Computed values

- CaP2O6 (#9), S incorporated on the O sublattice (SO), site 4a at 0.32 0.4 0.37: r2SCAN with HSE06 band edges (remark: further charges may be stable) zero phonon line (electron capture at charge +1) 6.21 eV, relaxation energy (electron capture at charge +1) 1.19 eV, mean phonon energy (electron capture at charge +1) 82 meV, classical barrier to nonradiative capture (electron capture at charge +1) 5.30 eV, emission peak if radiative (electron capture at charge +1) 5.02 eV, emission width at 300 K (electron capture at charge +1) 0.77 eV
- ScS (scandium sulfide) (#194), (10-11) face, half a plane of S termination above S and Sc: r2SCAN meta-GGA surface energy 1.06 J/m²
- non-crystalline silicon-nitrogen-oxygen-hydrogen (55 at.% Si, 22 at.% N, 6 at.% O and 17 at.% H, mass density 2.617 g cm⁻³): r2SCAN with HSE06's shift (remark: a learned potential made the glass; this method failed a lab check: refractive index) refractive index at 633 nm 2.917
- MgIn2Te2Se2 (#5): r2SCAN+rVV10 and r2SCAN strongest Raman line 111 cm-1, strongest Raman line percent of area 37, strongest Raman line efficiency 6100 ×10⁻⁹ per cm per sr, total Raman efficiency 17000 ×10⁻⁹ per cm per sr, mean electronic permittivity 6.80
- Ba3AgAu2 intermetallic (#65): r2SCAN meta-GGA calculated band gap with spin-orbit coupling 0.00 eV
- V7Mo3Cr2 intermetallic (#139): r2SCAN meta-GGA states at the Fermi level per eV per atom of its element (V 3d) 0.98, states at the Fermi level per eV per atom of its element (Mo 4d) 0.43, states at the Fermi level per eV per atom of its element (Cr 3d) 0.96
- RbRhUSe3 (rubidium rhodium uranium selenide) (#63): r2SCAN+rVV10 states at the Fermi level 0.35 per eV per atom
- AgZn (Cm): r2SCAN meta-GGA colour CIELAB (L*) 88, colour CIELAB (a*) 1, colour CIELAB (b*) 2, colour CIELAB (C*) 2
- Hf2VS2Se4 (#8), +2% biaxial strain in the (001) plane, other dimensions held: PBEsol+DMFT largest lasting moment of a d shell in the paramagnet 1.259 μB, largest instantaneous moment of a d shell 2.015 μB, mass enhancement of the quasiparticles 2.257
- Ba2FeTaO6 (barium iron tantalum oxide) (#225), (221) face: r2SCAN+U surface energy 1.32 J/m²
- Pb8MnFe2F24 (lead manganese iron fluoride) (#14): r2SCAN+U electrons per atom (filled shells, Pb 6s) 1.9, band centre from the valence band top (filled shells, Pb 6s) -5.84 eV, electrons per atom (filled shells, Pb 6p) 0.7, band centre from the valence band top (filled shells, Pb 6p) -4.77 eV, electrons per atom (filled shells, Mn 3d) 5.1, band centre from the valence band top (filled shells, Mn 3d) -1.80 eV
- Ru3Re/amorphous Al2O3: r2SCAN with HSE06 band edges (remark: a learned potential made the glass; doubtful) hole barrier 3.943 eV